Simulation summary

| formula | space group | system | theory | remark | result |
|---|---|---|---|---|---|
| amorphous N40Si35H25 at 2.062 g/cm³ | - | - | r2SCAN+rVV10 | a learned potential made the glass | Cahill-Pohl minimum thermal conductivity at 300 K 1.3 W/(m K); Cahill-Pohl minimum thermal conductivity at high temperature 1.6 W/(m K); longitudinal speed of sound 7.20 km/s; transverse speed of sound 4.33 km/s |
| monoclinic Ca2 Mn1 O6 Ru1 | No. 14 | - | HSE06 | - | theoretical band gap 0.00 eV |
| monoclinic Al2 N4 Sc1 Y1 | No. 12 | - | r2SCAN+D3(BJ)-ATM | - | volume 10.6 Å³/atom |
| orthorhombic Al2 Cu2 Ga1 Sr1 | No. 63 | - | r²SCAN | - | elastic constant (C44) 67.2 GPa; elastic constant (C55) 63.7 GPa; elastic constant (C66) 53.1 GPa |
| MoO2F | Cm | - | r2SCAN+U | - | largest spin moment within a sphere 0.78 μB |
| CaCrMnP2 | I-4m2 | -1.5% biaxial strain in the (100) plane | BLYP | - | density of states within about 0.2 eV of the Fermi level 0.566 states/eV per atom; spin polarisation near the Fermi level 1.23 %; largest spin moment on one atom 1.611 μB |
| α-PbO | P4/nmm | - | HSE06 | - | mean electron effective mass 0.32 m_e |
| LaYNi2Si2 | P-3m1 | - | r²SCAN | - | permittivity at 633 nm (ε1) -5.4; permittivity at 633 nm (ε2) 11 |
| monoclinic Hf1 S2 Se4 Sn2 | No. 8 | under uniaxial strain of +0.8% in the [010] direction | optPBE-vdW | - | theoretical band gap 0.55 eV |
| cubic In2O3 | - | In-site K, Wyckoff site 8a, x = 0, y = 0, z = 0 | HSE06 | - | zero phonon line (electron capture at charge -1) 1.43 eV; relaxation energy (electron capture at charge -1) 1.14 eV; mean phonon energy (electron capture at charge -1) 47 meV; lower bound on the Huang Rhys factor (electron capture at charge -1) 24.1; classical barrier to nonradiative capture (electron capture at charge -1) 0.02 eV |
| P63/mmc Dy(10-11) on P63/mmc Zr2N2S(10-10), fit 2 | - | - | r2SCAN+rVV10 | - | shortest distance across 2.20 Å; interface dipole -1.04 eV |
| tetragonal C1 Mg2 Ni4 | No. 141 | - | r²SCAN | - | field gradient Vzz (Mg) -0.72 ×10²¹ V/m²; field gradient's asymmetry (Mg) 0.07; quadrupole coupling size (Mg) 3.47 MHz; highest NQR line (Mg) 1.04 MHz; field gradient Vzz (C) 0.06 ×10²¹ V/m²; field gradient's asymmetry (C) 0.00 |
| tetragonal Ag2 La1 Sb4 Y1 | No. 99 | - | r2SCAN+rVV10 | - | reflectance (450 nm) 47 %; reflectance (550 nm) 45 %; reflectance (633 nm) 45 %; reflectance (650 nm) 45 % |
| hexagonal N2 P1 Ti4 Zn1 | No. 187 | - | r²SCAN | - | nearest neighbours (Ti–N) 2.07 Å; nearest neighbours (Ti–P) 2.47 Å; nearest neighbours (Ti–Zn) 2.81 Å |
| triclinic F8 O2 V2 Zn1 | No. 2 | - | r2SCAN+rVV10 | - | elastic constant (C24) -2.7 GPa; elastic constant (C25) 2.6 GPa; elastic constant (C26) -10.9 GPa; elastic constant (C34) -1.7 GPa; elastic constant (C35) -1.5 GPa; elastic constant (C36) -1.5 GPa |
| tetragonal Ca2 Ge4 Rh1 Zn3 | No. 115 | - | r²SCAN | - | formation energy -0.42 eV/atom |
| trigonal Ba3 Eu1 O9 Ta2 | No. 164 | - | HSE06 | - | theoretical band gap 0.82 eV |
| rhombohedral Na2 O11 Ta4 | No. 167 | O-site N, 18e site (0.75, 0, 0.25) | r2SCAN with HSE06 band edges | further charges may be stable | transition level above valence band (+3/+2) 1.20 eV; transition level below conduction band (+3/+2) 3.82 eV; transition level above valence band (+2/+1) 2.15 eV; transition level below conduction band (+2/+1) 2.87 eV; transition level above valence band (+1/-1) 2.16 eV; transition level below conduction band (+1/-1) 2.86 eV |
| triclinic C6H12N5NaO5 | No. 2 | - | r2SCAN+rVV10 | - | bulk over shear modulus 2.98; longitudinal sound speed 4.42 km/s; transverse sound speed 2.13 km/s; mean sound speed 2.40 km/s; Debye temperature 341 K; minimum lattice thermal conductivity 1.1 W/(m K) |
| Sb | Cmce | - | r2SCAN+rVV10 | - | unscreened plasma energy of free electrons 1.70 eV; least unscreened plasma energy over polarisations 1.59 eV; lowest plasmon 15.85 eV; sunlight absorbed by an opaque piece 46 %; daylight through a 10 nm film 12 %; width of hyperbolic range 0.00 eV |
| tetragonal Al1 Bi1 Ni2 Ti2 | No. 122 | - | r²SCAN | - | bulk modulus 128 GPa |
| rhombohedral Mo1 Na2 Nb2 S6 | No. 155 | - | r²SCAN | - | quadrupole coupling size (Nb) 39.0 MHz; highest NQR line (Nb) 6.50 MHz; field gradient Vzz (Mo) -4.11 ×10²¹ V/m²; field gradient's asymmetry (Mo) 0.00; quadrupole coupling size (Mo) 2.19 MHz; highest NQR line (Mo) 0.657 MHz |
| tetragonal Hf4 N4 Zr1 | No. 87 | - | r²SCAN | - | states at Fermi level with spin-orbit coupling 0.41 per eV per atom; cohesive energy with spin-orbit coupling 7.15 eV/atom |
| RbCeCdS3 | Cmcm | - | r2SCAN+rVV10 | - | electrons per atom (filled shells, Rb 4p) 6.0; band centre from the valence band top (filled shells, Rb 4p) -11.74 eV; electrons per atom (filled shells, Ce 5d) 1.8; electrons per atom (filled shells, Ce 4f) 1.3; band centre from the valence band top (filled shells, Ce 4f) -0.31 eV; electrons per atom (filled shells, Cd 4d) 10 |
| tetragonal Bi2 In1 Ti5 | No. 140 | - | r²SCAN | - | bulk modulus 111 GPa |
| tetragonal Ac1 F8 La1 Li2 | No. 82 | - | r2SCAN shifted to the HSE06 gap | - | refractive index at long wavelengths 1.49; electronic permittivity 2.22; refractive index at 589 nm 1.50; birefringence at long wavelengths 0.018; birefringence at 589 nm 0.019; Abbe number 100 |
| trigonal As4 S1 Se1 | No. 164 | - | LDA | doubtful: it includes the strain energy of another functional's geometry | formation energy -0.07 eV/atom |
| SrPt2GeSi | P4/nmm | - | r²SCAN | - | field gradient Vzz (Sr) 0.80 ×10²¹ V/m²; field gradient's asymmetry (Sr) 0.00; quadrupole coupling size (Sr) 5.91 MHz; highest NQR line (Sr) 0.985 MHz; field gradient Vzz (Ge) -0.55 ×10²¹ V/m²; field gradient's asymmetry (Ge) 0.00 |
| mitrofanovite Pt3Te4 | R-3m | at 1 GPa | BLYP | - | density of states within about 0.2 eV of the Fermi level 0.336 states/eV per atom |
| monoclinic K1 Li1 O2 Zn1 | No. 12 | under uniaxial strain of +3.6% in the [001] direction | PBEsol | - | volume 12.9 Å³/atom |
| monoclinic B6 Ca2 O11 | No. 14 | Ca-site vanadium, at (0.42, 0.16, 0.64), Wyckoff 4e, for the growth condition that minimizes the defect's E_f | r2SCAN with HSE06 band edges | - | formation energy with Fermi level at valence band top (charge -3) 19.47 eV |
| monoclinic Cl2 Cr1 H4 O2 | No. 12 | O-site S, 1 in every 6 substituted | HSE06 | not the ground state; doubtful: it includes the strain energy of another functional's geometry | substitution energy 3.35 eV |